According to BLYP, ZnB12O24H10 in P2_1/c, no. 14 has a calculated bandgap of 5.7 eV.

According to r2SCAN meta-GGA, tetragonal Ba$_4$Sn$_3$O$_{10}$ in I4/mmm has an energy above the hull (EAH) of 0.0 meV atom⁻¹, a cohesive energy E$_c$ of 5.25 eV per atom, a ρ$_{calc}$ of 6.91 g/cm^3 and an E$_{form}$ (SOC) of -2.522 eV per atom.